Calculated properties

B4 Sb5 Sc1 (space group I-4) by HSE06 → unit cell volume (20 atoms) 418.1 Å³, volume per atom 20.90 Å³
Ba2AgSbO6 (space group I4/m) by r²SCAN+D4 → volume of the unit cell (20 atoms) 289.3 Å³
Cl4 Hf3 S2 Te2 (space group P2) by HSEsol → unit-cell volume 312.8 Å³, number of atoms in the cell 11, volume per atom 28.44 Å³
Be3 Cl2 O8 S2 (space group Fdd2) by HSE06 → volume of the conventional unit cell (120 atoms) 1978 Å³
GeO2 (germanium oxide) (space group Fddd) by PET-MAD-S 1.6 (machine-learned potential) → cell volume (Z = 8) 247.7 Å³
chalcopyrite ZnSnP2 (space group I-42d) by N12 → cell volume V 353.6 Å³, number of atoms in the cell 16
GaMo3N5 (space group Cmcm) by r²SCAN → conventional cell volume (Z = 8) 747.4 Å³
Br2 Ca3 Cl1 Sb1 (space group P4/mmm) by r²SCAN → volume of the unit cell 221.8 Å³, number of atoms in the cell 7, volume per atom 31.68 Å³